| Formula | Space group | Functional | Elastic constant (C11) [GPa] | Elastic constant (C12) [GPa] | Elastic constant (C13) [GPa] | Elastic constant (C33) [GPa] | Elastic constant (C44) [GPa] | Elastic constant (C14) [GPa] |
|---|---|---|---|---|---|---|---|---|
| Ga1 In1 Mg1 O4 | R3m | r²SCAN | 258 | 141 | 117 | 253 | 75.0 | -10.9 |